Al5As3Se3 (Pmm2) by r²SCAN (remark: signs depend on the cell's orientation) -> piezoelectric stress constant (e15) -0.13 C m⁻², piezoelectric stress constant (e24) -0.17 C m⁻², piezoelectric stress constant (e31) -0.06 C m⁻², piezoelectric stress constant (e32) -0.05 C m⁻², piezoelectric stress constant (e33) -0.01 C m⁻²
O₆SnTeZn (P321) by r²SCAN (remark: signs depend on the cell's orientation) -> piezoelectric stress constant (e11) 0.14 C m⁻², piezoelectric stress constant (e14) -0.15 C m⁻²
AsBaO₃ (P1) by r²SCAN (remark: signs depend on the cell's orientation) -> piezoelectric stress constant (e11) 0.76 C m⁻², piezoelectric stress constant (e12) 0.70 C m⁻², piezoelectric stress constant (e13) 0.27 C m⁻², piezoelectric stress constant (e14) 0.12 C m⁻², piezoelectric stress constant (e15) -0.04 C m⁻², piezoelectric stress constant (e16) 0.03 C m⁻²
MgZnSe2 (P3m1) by r2SCAN+rVV10 and r2SCAN (remark: signs depend on the cell's orientation) -> piezoelectric stress constant (e15) 0.14 C m⁻², piezoelectric stress constant (e22) 0.15 C m⁻², piezoelectric stress constant (e31) 0.14 C m⁻², piezoelectric stress constant (e33) -0.24 C m⁻²
tolovkite (IrSSb) (P2₁3) by r²SCAN (remark: signs depend on the cell's orientation) -> piezoelectric stress constant (e14) -0.04 C m⁻²
bismuth iron aluminum oxide (Bi₄FeAl₇O₁₈) (P2) by r2SCAN+U and HSE06 (remark: signs depend on the cell's orientation) -> piezoelectric stress constant (e14) 0.02 C m⁻², piezoelectric stress constant (e16) 0.04 C m⁻², piezoelectric stress constant (e21) 0.06 C m⁻², piezoelectric stress constant (e22) 0.05 C m⁻², piezoelectric stress constant (e23) 0.04 C m⁻², piezoelectric stress constant (e25) 0.03 C m⁻²
Mn₃O₈Te (P1) by r2SCAN+U and HSE06 (remark: signs depend on the cell's orientation) -> piezoelectric stress constant (e21) 0.00 C m⁻², piezoelectric stress constant (e22) 0.07 C m⁻², piezoelectric stress constant (e23) 0.06 C m⁻², piezoelectric stress constant (e24) -0.22 C m⁻², piezoelectric stress constant (e25) -0.28 C m⁻², piezoelectric stress constant (e26) 0.04 C m⁻²
FIO₂ (P2₁2₁2₁) by r2SCAN+rVV10 and r2SCAN (remark: signs depend on the cell's orientation) -> piezoelectric stress constant (e14) 0.66 C m⁻², piezoelectric stress constant (e25) 0.87 C m⁻², piezoelectric stress constant (e36) 1.00 C m⁻²
CuIn5Te8 (P-42m) by r2SCAN+rVV10 and r2SCAN (remark: signs depend on the cell's orientation) -> piezoelectric stress constant (e14) -0.16 C m⁻², piezoelectric stress constant (e36) -0.16 C m⁻²
GeNaNd₃S₇ (P6₃) by r²SCAN (remark: signs depend on the cell's orientation) -> piezoelectric stress constant (e14) -0.10 C m⁻², piezoelectric stress constant (e15) -0.21 C m⁻², piezoelectric stress constant (e31) -0.36 C m⁻², piezoelectric stress constant (e33) 1.16 C m⁻²
barium calcium gold antimonide (BaCaAuSb) (F-43m) by r2SCAN+rVV10 and r2SCAN (remark: signs depend on the cell's orientation) -> piezoelectric stress constant (e14) 0.16 C m⁻²
ramanite-(Rb) (RbB₅O₆(OH)₄·2H₂O) by r2SCAN+rVV10 and r2SCAN (remark: signs depend on the cell's orientation) -> piezoelectric stress constant (e15) -0.01 C m⁻², piezoelectric stress constant (e24) -0.10 C m⁻², piezoelectric stress constant (e31) 0.01 C m⁻², piezoelectric stress constant (e32) -0.04 C m⁻², piezoelectric stress constant (e33) 0.10 C m⁻²
GaO₂PS₂ (C2) by r²SCAN (remark: signs depend on the cell's orientation) -> piezoelectric stress constant (e14) -0.07 C m⁻², piezoelectric stress constant (e16) -0.16 C m⁻², piezoelectric stress constant (e21) 0.15 C m⁻², piezoelectric stress constant (e22) -0.05 C m⁻², piezoelectric stress constant (e23) -0.19 C m⁻², piezoelectric stress constant (e25) -0.24 C m⁻²
AlCu₂InSSe₃ (P1) by r²SCAN (remark: signs depend on the cell's orientation) -> piezoelectric stress constant (e11) 0.05 C m⁻², piezoelectric stress constant (e12) 0.06 C m⁻², piezoelectric stress constant (e13) 0.04 C m⁻², piezoelectric stress constant (e14) 0.11 C m⁻², piezoelectric stress constant (e15) -0.01 C m⁻², piezoelectric stress constant (e16) 0.02 C m⁻²
manganese niobium molybdenum oxide (MnNbMoO₆) (P4₂nm) by r2SCAN+U and HSE06 (remark: signs depend on the cell's orientation) -> piezoelectric stress constant (e15) 4.16 C m⁻², piezoelectric stress constant (e31) -0.29 C m⁻², piezoelectric stress constant (e33) 0.59 C m⁻²
Ba4Nb2TeO12 (R3m) by r²SCAN (remark: signs depend on the cell's orientation) -> piezoelectric stress constant (e15) -1.17 C m⁻², piezoelectric stress constant (e22) -1.01 C m⁻², piezoelectric stress constant (e31) -0.53 C m⁻², piezoelectric stress constant (e33) -0.80 C m⁻²
MnZrF₆·5H₂O (C2) by r2SCAN+U+rVV10 and HSE06 (remark: signs depend on the cell's orientation) -> piezoelectric stress constant (e14) 0.09 C m⁻², piezoelectric stress constant (e16) 0.05 C m⁻², piezoelectric stress constant (e21) -0.04 C m⁻², piezoelectric stress constant (e22) -0.03 C m⁻², piezoelectric stress constant (e23) -0.10 C m⁻², piezoelectric stress constant (e25) -0.08 C m⁻²